Simulation summary

r2SCAN+rVV10 predicts that RbThTe2Br (P2_1/m) has a magnitude of the Th quadrupole coupling constant of 431 MHz, a position of the highest-frequency peak in the thorium NQR spectrum of 129 MHz, a principal EFG component Vzz at the Br site of 7.51 ×10²¹ V/m², an EFG asymmetry parameter η at the Br site of 0.10, a magnitude of the Br quadrupole coupling constant of 56.1 MHz and a position of the highest-frequency peak in the bromine NQR spectrum of 28.1 MHz.

r2SCAN meta-GGA gives a dilute P impurity in ScRh3Si7 (R-3c) (remark: it replaces Si; with a chemical potential of 0.0 eV for the replaced atom) a heat of solution with respect to the pure elemental solute of 0.70 eV.